First-principles data

r²SCAN run on pyrochlore holmium titanate finished: highest polar LO phonon frequency = 728 cm-1
r²SCAN and r²SCAN+rVV10 run on monoclinic zinc tungstate (ZnWO4) [C2/c, #15] finished: highest polar LO phonon frequency = 933 cm-1